Simulation summary

Within r2SCAN+U, KO2V (space group C2/m, no. 12) is found to have a net moment of 0.00 μB/atom.

Within r2SCAN+D3(BJ), C3IN (space group P21/m) (remark: without LO-TO splitting) is found to have a top optical phonon of 2290 cm-1.

Within r2SCAN+rVV10, BaBiPd3 (space group Imma, no. 74) is found to have a width of hyperbolic range of 0.00 eV and a mean interband ε2 from 800 to 2500 nm of 24.

NiIr4CuGa2 (space group P4/mmm) was studied in r2SCAN, where its sizes of spin moments (with spin-orbit coupling, Ni) equals 1.10 μB, its sizes of spin moments (with spin-orbit coupling, Ir) equals 0.23 μB and its net spin moment (with spin-orbit coupling) equals 1.98 μB per formula unit.

A zirconium dopant on a scandium site (Zr(Sc)) in BaO10Sc2Si3 (space group P21/m, no. 11) was studied in HSE06, where its transition level above valence band (+1/0) equals 5.50 eV, its transition level below conduction band (+1/0) equals 1.34 eV, its transition level above valence band (0/-1) equals 6.26 eV and its transition level below conduction band (0/-1) equals 0.57 eV.

Within PBEsol+D3, AsGa4P2Sb (space group P3m1, no. 156) (uniaxially strained by -1% along [1-100]) is found to have a theoretical band gap of 0.00 eV.

Li2Sr3(001) (space group P42/mnm, no. 136) (terminated by half a plane of Li over Sr and, on the other side, terminated by half a plane of Li over 2 Sr) was studied in r2SCAN, where its mean surface energy equals 0.46 J/m² and its mean tensile surface stress averaged over directions equals 0.2 N/m.

Within r2SCAN+rVV10, KS3V (space group P21/m, no. 11) is found to have an energy of formation of -1.11 eV/atom.

a SiO2 (101) [P41212]/Ca2PI (0001) [R-3m] heterostructure was studied in r2SCAN+rVV10 with HSE06 band edges, where its valence offset (film less substrate) equals -4.30 eV and its conduction offset (film less substrate) equals 0.93 eV.

CsHg2MgRbTe4(110) (space group Ima2, no. 46) was studied in r2SCAN+rVV10, where its surface energy equals 0.25 J/m2.

Within r2SCAN+U+rVV10, CdCl6MnPb (space group P-31c, no. 163) is found to have an electron density of states mass of 3.1 m_e, an effective density of conduction states at 300 K of 1.4e+20 per cm³, a distance to the next conduction band of its spin of 0.10 eV, a hole mass of 2.4 m_e, a hole density of states mass of 3.1 m_e and an effective density of valence states at 300 K of 1.4e+20 per cm³.

Within r2SCAN, Al2TeO6 (space group P42/mnm) is found to have an electrons per atom (filled shells, O 2p) of 5.1 and a band centre from the valence band top (filled shells, O 2p) of -3.31 eV.

AuRh2Y (space group P4/mmm, no. 123) was studied in r2SCAN, where its site moments (Y) equals -0.04 μB, its site moments (Rh) equals 0.43 μB and its site moments (Au) equals 0.08 μB.

Within r2SCAN with HSE06 band edges, a vacant oxygen site (Va(O)) in AlO6TeY (space group P-31c, no. 163) (remark: further charges may be stable) is found to have a zero phonon line (electron capture at charge +1) of 3.21 eV, a relaxation energy (electron capture at charge +1) of 1.34 eV, a mean phonon energy (electron capture at charge +1) of 65 meV, a lower bound on the Huang Rhys factor (electron capture at charge +1) of 20.7, a classical barrier to nonradiative capture (electron capture at charge +1) of 0.65 eV and an emission peak if radiative (electron capture at charge +1) of 1.87 eV.

Within SevenNet-l3i5 (machine-learned potential), PtSrTi (space group P4/nmm, no. 129) is found to have a bulk modulus of 56 GPa.

Within r2SCAN, Hf3N2 (space group R-3c, no. 167) is found to have a states at the Fermi level of 0.31 per eV per atom.